Calculations on trigonal IrBaGeO₆ (P312) with PBEsol (remark: not the ground state; doubtful) yield a unit cell volume (Z = 1) of 129.8 Å³.
With vdW-DF2, we obtain for B1 MgO a unit cell volume of 78.64 Å³ and a number of atoms in the cell of 8.
Calculations on stannite-type SnZnAg₂S₄ with PBEsol yield a unit cell volume (Z = 2) of 355.9 Å³.
Calculations on hexagonal NiY₃Li₃Si₂ (P-62m) with r2SCAN yield a unit cell volume of 179.0 Å³, a number of atoms in the cell of 9 and a volume per atom of 19.89 Å³.
With PBEsol, we obtain for hexagonal HCdOCl (P6₃mc) a unit cell volume (Z = 2) of 118.0 Å³ and a volume per atom of 14.75 Å³.
Calculations on Zn2PN3 (Cmc21) with r2SCAN yield a unit cell volume of 250.6 Å³ and a number of atoms in the cell of 24.
Calculations on rhombohedral OsBaRb₂O₆ (R-3) with r2SCAN yield a unit cell volume (hexagonal axes) of 528.6 Å³ and a number of formula units Z of 3.
Calculations on Ga2Al3Sb5 (C2) with BEEF-vdW yield a unit cell volume of 611.0 Å³ and a number of formula units Z of 2.
With AM05, we obtain for CdHgZn2Te4 (P-42m) a unit cell volume of 251.5 Å³ and a number of formula units Z of 1.
With LAK, we obtain for tetragonal Bi₂MgSrCs₂ (P-4m2) a unit cell volume (Z = 1) of 277.8 Å³.
Calculations on cubic Zn₈AuAg₇ (Pm-3m) with MACE-MPA-0 (machine-learned potential) yield a unit cell volume (16 atoms) of 257.3 Å³ and a volume per atom of 16.08 Å³.
With MACE-MPA-0 (machine-learned potential), we obtain for SrBi3Fe3TiO12 (R3) a unit cell volume (hexagonal axes, 60 atoms) of 778.4 Å³ and a volume per atom of 12.97 Å³.